Calculations on the neutral point defect V_N in Al7YN8 (space group Cm) (4b lattice site, (x, y, z) = (0.03, 0.27, 0.2), N-rich chemical potential limit) with r²SCAN yield an unrelaxed E_form of 5.13 eV and a change in net magnetisation of 1 μB. Calculations on Zn5Cu4Sr2 (space group C2/m) with r²SCAN yield a bandwidth of hyperbolic dispersion of 0.00 eV and a mean imaginary part of the interband dielectric function from 800 to 2500 nm of 52. With r2SCAN+SOC, we obtain for free carriers (electrons) in Y2TeS2 (space group Immm) an absolute Seebeck coefficient S(T = 900 K) at doping level N = 1e+18 cm⁻³ of -707 μV K⁻¹, an absolute Seebeck coefficient S(T = 900 K) at doping level N = 1e+19 cm⁻³ of -509 μV K⁻¹, an absolute Seebeck coefficient S(T = 900 K) at doping level N = 1e+20 cm⁻³ of -315 μV K⁻¹ and an absolute Seebeck coefficient S(T = 900 K) at doping level N = 1e+21 cm⁻³ of -144 μV K⁻¹. Calculations on Hf3Sr2O8 (space group C2/m) with r²SCAN yield a second-order elastic constant C44 of 63.3 GPa, a second-order elastic constant C55 of 57.8 GPa, a second-order elastic constant C66 of 29.1 GPa, a second-order elastic constant C15 of -5.2 GPa, a second-order elastic constant C25 of -4.3 GPa and a second-order elastic constant C35 of -25.2 GPa. Calculations on ZnBi2B2O7 (space group Pba2) with r2SCAN+SOC yield a valence-band spin-splitting energy of 7 meV, a spin-splitting parameter α of the valence band of 0.08 eV Å, an energy separation of the spin-split conduction bands of 23 meV and a spin-splitting strength α in the conduction band of 0.47 eV Å. With PET-OMat-S (machine-learned potential), we obtain for Zn2Ca2O2SeTe (space group P3m1) a mean atomic volume of 20.6 Å³/atom. With HSE06, we obtain for the point defect S_P in β-CdP2 (8b (0.02, 0.02, 0.63)) (remark: further charges may be stable) a (+/-) transition level above the valence band of 1.58 eV and a (+/-) transition level below the conduction band of 0.56 eV. Calculations on LaMg2Cu2Sn2 (space group R-3m) with r²SCAN yield an Im ε_inter at ħω = 3 eV of 20 and an Im ε_inter at ħω = 5 eV of 6.9.